DFT results

| Crystal | Symmetry | Method | Result |
|---|---|---|---|
| orthorhombic ordered Cs0.5Na0.5MgAs0.5P0.5 | Imm2 | r2SCAN | mean nearest-neighbour (NN) distance of arsenic for a coordination number of 4 2.705 Å |
| triclinic PtRbH2Cl8 | P-1 | r2SCAN+rVV10 | electron effective mass m* 4.10 m_0 |
| rhombohedral CaBa2SbO6 | R-3 | r2SCAN | site-projected magnetic moment of O 0.16 Bohr magnetons |
| 2D heterostructure WTeSe/palladium disulfide | - | HSE06 with r2SCAN's spin-orbit shift | calculated band gap E_g of the bottom layer 2.214 eV; calculated band gap E_g of the top layer 1.493 eV |